DFT results

C3H3BrN2O3 (P21/m) by HSE06+D3 => smallest first-neighbour distance of oxygen 1.221 Å, longest O bond length in the first coordination shell 1.440 Å